Computed values

Sr6Co5O15 (C2) was studied in r²SCAN+U shifted to the HSE06 gap, where its long-wavelength refractive index equals 2.24, its clamped-ion dielectric permittivity ε(∞) equals 5.01, its index of refraction n for 589 nm light equals 2.42, its long-wavelength Δn equals 0.272, its birefringence at a wavelength of 589 nm equals 0.377 and its direct optical absorption onset E<sub>onset</sub> at 1 μm⁻¹ equals 2.44 eV.
AuSiF<sub>6</sub> (No. 2) was studied in r²SCAN shifted to the HSE06 gap, where its long-wavelength refractive index equals 1.57, its clamped-ion dielectric permittivity ε(∞) equals 2.45, its index of refraction n for 589 nm light equals 1.59, its long-wavelength Δn equals 0.138, its birefringence at a wavelength of 589 nm equals 0.159 and its reciprocal dispersive power equals 33.
Within r²SCAN+rVV10 shifted to the HSE06 gap, CsLiCu<sub>2</sub>Cl<sub>4</sub> (No. 23) is found to have a long-wavelength refractive index of 1.71, a clamped-ion dielectric permittivity ε(∞) of 2.92, an index of refraction n for 589 nm light of 1.74, a long-wavelength Δn of 0.018, a birefringence at a wavelength of 589 nm of 0.027 and a reciprocal dispersive power of 33.
CeUH<sub>2</sub>Br<sub>4</sub> (No. 187) was studied in r²SCAN+rVV10 shifted to the HSE06 gap, where its long-wavelength refractive index equals 2.00, its clamped-ion dielectric permittivity ε(∞) equals 4.00, its index of refraction n for 589 nm light equals 2.05, its long-wavelength Δn equals 0.104, its birefringence at a wavelength of 589 nm equals 0.122 and its direct optical absorption onset E<sub>onset</sub> at 1 μm⁻¹ equals 2.57 eV.
LuInF<sub>6</sub> (No. 225) was studied in r²SCAN shifted to the HSE06 gap, where its long-wavelength refractive index equals 1.38, its clamped-ion dielectric permittivity ε(∞) equals 1.90, its index of refraction n for 589 nm light equals 1.38, its reciprocal dispersive power equals 100, its direct optical absorption onset E<sub>onset</sub> at 1 μm⁻¹ equals 8.16 eV and its calculated energy difference ΔE (absorption onset minus band gap) equals 0.21 eV.
Within r²SCAN+U shifted to the HSE06 gap, Li<sub>3</sub>MoCl<sub>6</sub> (No. 163) is found to have a long-wavelength refractive index of 1.85, a clamped-ion dielectric permittivity ε(∞) of 3.41, an index of refraction n for 589 nm light of 1.89, a long-wavelength Δn of 0.018, a birefringence at a wavelength of 589 nm of 0.021 and a reciprocal dispersive power of 29.
Within r²SCAN shifted to the HSE06 gap, Be<sub>2</sub>InO<sub>2</sub>(PO<sub>4</sub>) (No. 15) is found to have a long-wavelength refractive index of 1.67, a clamped-ion dielectric permittivity ε(∞) of 2.78, an index of refraction n for 589 nm light of 1.68, a long-wavelength Δn of 0.053, a birefringence at a wavelength of 589 nm of 0.056 and a reciprocal dispersive power of 60.
Within r²SCAN shifted to the HSE06 gap with spin–orbit coupling, C<sub>8</sub>H<sub>12</sub>BiCu<sub>2</sub>I<sub>5</sub>N<sub>4</sub> (No. 2) is found to have a long-wavelength refractive index of 2.07, a clamped-ion dielectric permittivity ε(∞) of 4.30, an index of refraction n for 589 nm light of 2.31, a long-wavelength Δn of 0.108, a birefringence at a wavelength of 589 nm of 0.358 and a direct optical absorption onset E<sub>onset</sub> at 1 μm⁻¹ of 2.33 eV.
Within r²SCAN shifted to the HSE06 gap, TlSc(SO4)2 (C2/m) is found to have a long-wavelength refractive index of 1.66, a clamped-ion dielectric permittivity ε(∞) of 2.77, an index of refraction n for 589 nm light of 1.68, a long-wavelength Δn of 0.017, a birefringence at a wavelength of 589 nm of 0.018 and a reciprocal dispersive power of 50.
Mn<sub>3</sub>Cr<sub>3</sub>O<sub>8</sub> (No. 12) was studied in r²SCAN+U shifted to the HSE06 gap, where its long-wavelength refractive index equals 2.10, its clamped-ion dielectric permittivity ε(∞) equals 4.42, its index of refraction n for 589 nm light equals 2.17, its long-wavelength Δn equals 0.075, its birefringence at a wavelength of 589 nm equals 0.082 and its direct optical absorption onset E<sub>onset</sub> at 1 μm⁻¹ equals 2.74 eV.
Within r²SCAN shifted to the HSE06 gap, Tl6WO12 (R-3) is found to have a long-wavelength refractive index of 2.49, a clamped-ion dielectric permittivity ε(∞) of 6.18, an index of refraction n for 589 nm light of 2.81, a long-wavelength Δn of 0.094, a birefringence at a wavelength of 589 nm of 0.067 and a direct optical absorption onset E<sub>onset</sub> at 1 μm⁻¹ of 1.80 eV.
Experimentally, Ho2O3 (C2/m) has a refractive index of 2.03 (B, at 589 nm). Experimentally, Ho2O3 (Ia-3) has an electronic permittivity of 3.56 (optical region, evaporated thin film). monoclinic holmium oxide was studied in r²SCAN shifted to the HSE06 gap, where its long-wavelength refractive index equals 1.95, its clamped-ion dielectric permittivity ε(∞) equals 3.82, its index of refraction n for 589 nm light equals 1.98, its long-wavelength Δn equals 0.040, its birefringence at a wavelength of 589 nm equals 0.043 and its reciprocal dispersive power equals 48.
KPb2CeBr8 (P2/m) was studied in r²SCAN+U shifted to the HSE06 gap, where its long-wavelength refractive index equals 1.83, its clamped-ion dielectric permittivity ε(∞) equals 3.35, its index of refraction n for 589 nm light equals 1.87, its long-wavelength Δn equals 0.048, its birefringence at a wavelength of 589 nm equals 0.052 and its reciprocal dispersive power equals 29.
Within r²SCAN+rVV10 shifted to the HSE06 gap, ZnIn2Se2S2 (P1) is found to have a long-wavelength refractive index of 2.49, a clamped-ion dielectric permittivity ε(∞) of 6.20, an index of refraction n for 589 nm light of 2.72, a long-wavelength Δn of 0.038, a birefringence at a wavelength of 589 nm of 0.098 and a direct optical absorption onset E<sub>onset</sub> at 1 μm⁻¹ of 2.27 eV.
HgAs (No. 166) was studied in r²SCAN+rVV10 shifted to the HSE06 gap, where its long-wavelength refractive index equals 4.05, its clamped-ion dielectric permittivity ε(∞) equals 16.4, its index of refraction n for 589 nm light equals 4.16, its long-wavelength Δn equals 0.074, its birefringence at a wavelength of 589 nm equals 0.079 and its direct optical absorption onset E<sub>onset</sub> at 1 μm⁻¹ equals 0.91 eV.
Within r²SCAN shifted to the HSE06 gap, K<sub>2</sub>PuO<sub>4</sub>(O<sub>2</sub>) (No. 12) is found to have a long-wavelength refractive index of 1.75, a clamped-ion dielectric permittivity ε(∞) of 3.07, an index of refraction n for 589 nm light of 1.81, a long-wavelength Δn of 0.251, a birefringence at a wavelength of 589 nm of 0.247 and a direct optical absorption onset E<sub>onset</sub> at 1 μm⁻¹ of 2.91 eV.
Within r²SCAN+rVV10 shifted to the HSE06 gap, KInSnCl<sub>4</sub> (No. 107) is found to have a long-wavelength refractive index of 2.06, a clamped-ion dielectric permittivity ε(∞) of 4.26, an index of refraction n for 589 nm light of 2.51, a long-wavelength Δn of 0.084, a birefringence at a wavelength of 589 nm of 0.562 and a direct optical absorption onset E<sub>onset</sub> at 1 μm⁻¹ of 2.14 eV.
La<sub>2</sub>BrCl<sub>5</sub> (No. 6) was studied in r²SCAN+rVV10 shifted to the HSE06 gap, where its long-wavelength refractive index equals 1.91, its clamped-ion dielectric permittivity ε(∞) equals 3.63, its index of refraction n for 589 nm light equals 1.94, its long-wavelength Δn equals 0.044, its birefringence at a wavelength of 589 nm equals 0.048 and its reciprocal dispersive power equals 36.
La<sub>2</sub>AgScTe<sub>5</sub> (No. 36) was studied in r²SCAN+rVV10 shifted to the HSE06 gap, where its long-wavelength refractive index equals 3.40, its clamped-ion dielectric permittivity ε(∞) equals 11.6, its index of refraction n for 589 nm light equals 4.06, its long-wavelength Δn equals 0.044, its birefringence at a wavelength of 589 nm equals 0.473 and its direct optical absorption onset E<sub>onset</sub> at 1 μm⁻¹ equals 1.13 eV.
hydrogen bromide phase III (No. 36) was studied in r²SCAN+rVV10 shifted to the HSE06 gap, where its long-wavelength refractive index equals 1.71, its clamped-ion dielectric permittivity ε(∞) equals 2.93, its index of refraction n for 589 nm light equals 1.74, its long-wavelength Δn equals 0.204, its birefringence at a wavelength of 589 nm equals 0.220 and its reciprocal dispersive power equals 37.
Within r²SCAN shifted to the HSE06 gap, CaZr(PO<sub>4</sub>)<sub>2</sub> (No. 62) is found to have a long-wavelength refractive index of 1.71, a clamped-ion dielectric permittivity ε(∞) of 2.92, an index of refraction n for 589 nm light of 1.73, a long-wavelength Δn of 0.047, a birefringence at a wavelength of 589 nm of 0.049 and a reciprocal dispersive power of 55.
Within r²SCAN+rVV10 shifted to the HSE06 gap, Fr<sub>2</sub>KScBr<sub>6</sub> (No. 225) is found to have a long-wavelength refractive index of 1.76, a clamped-ion dielectric permittivity ε(∞) of 3.11, an index of refraction n for 589 nm light of 1.80, a reciprocal dispersive power of 29, a direct optical absorption onset E<sub>onset</sub> at 1 μm⁻¹ of 4.89 eV and a calculated energy difference ΔE (absorption onset minus band gap) of 0.20 eV.
Within r²SCAN+rVV10 shifted to the HSE06 gap, NaTl2IrCl6 (Fm-3m) is found to have a long-wavelength refractive index of 2.00, a clamped-ion dielectric permittivity ε(∞) of 4.01, an index of refraction n for 589 nm light of 2.06, a reciprocal dispersive power of 27, a direct optical absorption onset E<sub>onset</sub> at 1 μm⁻¹ of 3.46 eV and a calculated energy difference ΔE (absorption onset minus band gap) of 0.35 eV.
Within r²SCAN+rVV10 shifted to the HSE06 gap, C<sub>28</sub>H<sub>22</sub>Cl<sub>4</sub>O<sub>4</sub> (No. 2) is found to have a long-wavelength refractive index of 2.33, a clamped-ion dielectric permittivity ε(∞) of 5.45, a long-wavelength Δn of 1.063, a birefringence at a wavelength of 589 nm of 1.292 and a direct optical absorption onset E<sub>onset</sub> at 1 μm⁻¹ of 1.31 eV.